Computed values

PbGeSe2Te, two-dimensional crystal, double layer, interlayer rotation 180°, Se–Se eclipsed across the interface by rVV10 -> DOS within ~0.2 eV of E_F 0.666 states/eV per atom, binding energy per unit area between the two layers 0.601 J m⁻²
LiRhAl2 (space group Fm-3m, no. 225), same cell size and shape as LiRhGa2 by vdW-DF-cx -> DOS within ~0.2 eV of E_F 0.372 states/eV per atom, mean carrier speed at the Fermi energy 8.115 10⁵ m/s